{"compound": "AgCu3Ga3", "space_group": "I4mm", "method": "DFT-r2SCAN", "average volume per atom [Å³/atom]": 14.2}
{"compound": "Mn5Co6Ga", "space_group": "Cmmm", "method": "DFT-r2SCAN", "average volume per atom [Å³/atom]": 11.4}